Simulation summary

compound  symmetry  method  result
B4U  P4/mbm  r2SCAN meta-GGA  U 6d partial density of states at the Fermi level per eV per U atom 0.034; U 5f partial density of states at the Fermi level per eV per U atom 0.48; B 2p partial density of states at the Fermi level per eV per B atom 0.012
La2Ni4Al3  Cmce  r2SCAN meta-GGA  La 5d partial density of states at the Fermi level per eV per La atom 0.79; La 4f partial density of states at the Fermi level per eV per La atom 0.094; Ni 3d partial density of states at the Fermi level per eV per Ni atom 0.60; Al 3p partial density of states at the Fermi level per eV per Al atom 0.54
O8Ru2Tl  C2/m  r2SCAN meta-GGA  Tl 6s partial density of states at the Fermi level per eV per Tl atom 0.020; Tl 6p partial density of states at the Fermi level per eV per Tl atom 0.17; Ru 4d partial density of states at the Fermi level per eV per Ru atom 1.21; O 2p partial density of states at the Fermi level per eV per O atom 0.47
Ca4In16Ni3  P4/mmm  r2SCAN meta-GGA  Ca 3d partial density of states at the Fermi level per eV per Ca atom 0.36; Ni 3d partial density of states at the Fermi level per eV per Ni atom 0.40; In 5s partial density of states at the Fermi level per eV per In atom 0.074; In 5p partial density of states at the Fermi level per eV per In atom 0.29
Ag4GaAl7  P-3m1  r2SCAN meta-GGA  Ag 4d partial density of states at the Fermi level per eV per Ag atom 0.059; Ga 4s partial density of states at the Fermi level per eV per Ga atom 0.097; Ga 4p partial density of states at the Fermi level per eV per Ga atom 0.30; Al 3p partial density of states at the Fermi level per eV per Al atom 0.21
NSbSnY4  Cmcm  r2SCAN+rVV10  Y 4d partial density of states at the Fermi level per eV per Y atom 0.66; Sn 5s partial density of states at the Fermi level per eV per Sn atom 0.006; Sn 5p partial density of states at the Fermi level per eV per Sn atom 0.13; Sb 5s partial density of states at the Fermi level per eV per Sb atom 0.006; Sb 5p partial density of states at the Fermi level per eV per Sb atom 0.072; N 2p partial density of states at the Fermi level per eV per N atom 0.052
CuPtSr2  R3m  r2SCAN+rVV10  Sr 4d partial density of states at the Fermi level per eV per Sr atom 0.67; Pt 5d partial density of states at the Fermi level per eV per Pt atom 0.33; Cu 3d partial density of states at the Fermi level per eV per Cu atom 0.16
CoFeHfTi  F-43m  r2SCAN meta-GGA  Hf 5d partial density of states at the Fermi level per eV per Hf atom 0.32; Ti 3d partial density of states at the Fermi level per eV per Ti atom 0.37; Fe 3d partial density of states at the Fermi level per eV per Fe atom 0.28; Co 3d partial density of states at the Fermi level per eV per Co atom 0.18
NaAm5Se8  I-4  r2SCAN+rVV10  Am 6d partial density of states at the Fermi level per eV per Am atom 0.16; Am 5f partial density of states at the Fermi level per eV per Am atom 1.86; Se 4p partial density of states at the Fermi level per eV per Se atom 0.33
Cl8KPbPu2  P2/m  r2SCAN+U  Pb 6s partial density of states at the Fermi level per eV per Pb atom 0.001; Pb 6p partial density of states at the Fermi level per eV per Pb atom 0.046; Pu 6d partial density of states at the Fermi level per eV per Pu atom 0.013; Pu 5f partial density of states at the Fermi level per eV per Pu atom 2.37; Cl 3p partial density of states at the Fermi level per eV per Cl atom 0.020
Ba4Bi3InO12  Im-3m  r2SCAN meta-GGA  Ba 5d partial density of states at the Fermi level per eV per Ba atom 0.001; Bi 6s partial density of states at the Fermi level per eV per Bi atom 0.15; Bi 6p partial density of states at the Fermi level per eV per Bi atom 0.032; In 5s partial density of states at the Fermi level per eV per In atom 0.023; In 5p partial density of states at the Fermi level per eV per In atom 0.027; O 2p partial density of states at the Fermi level per eV per O atom 0.081
AuSb  P63/mmc  r2SCAN meta-GGA  Au 5d partial density of states at the Fermi level per eV per Au atom 0.12; Sb 5s partial density of states at the Fermi level per eV per Sb atom 0.042; Sb 5p partial density of states at the Fermi level per eV per Sb atom 0.58